First-principles data

Q: What does r2SCAN meta-GGA give for SiTe2 (I-42d)?
A: The unit cell volume (12 atoms) is 415.4 Å³.

Q: What does PET-OMat-S (machine-learned potential) give for BaSi7P10 (P1)?
A: The cell volume (Z = 1) is 374.1 Å³.

Q: What does r2SCAN meta-GGA give for Ba2GdAlO5 (P21/m)?
A: The cell volume V (Z = 2) is 293.4 Å³ and the volume per atom is 16.30 Å³.

Q: What does PET-OMat-S (machine-learned potential) give for W2MoO9 (Cmmm)?
A: The unit cell volume (24 atoms) is 372.0 Å³.

Q: What does DFT (PBEsol) give for Zn6S2SeTe3 (Cm)?
A: The cell volume V (Z = 2) is 573.6 Å³.

Task: estimate the LAK result for PdAgO2 (Pmmm).
Answer: volume of the conventional unit cell (Z = 1) 57.63 Å³

Task: estimate the PET-MAD-S 1.6 (machine-learned potential) result for CaScTaCu2 (I-4m2) (remark: doubtful: it relaxed to a cell whose proportions differ from the given one's by over 8%).
Answer: volume of the unit cell 200.3 Å³, number of formula units Z 2 and volume per atom 20.03 Å³

Q: What does rev-vdW-DF2 give for InGa2S4 (Pm)?
A: The unit cell volume (14 atoms) is 287.8 Å³ and the volume per atom is 20.56 Å³.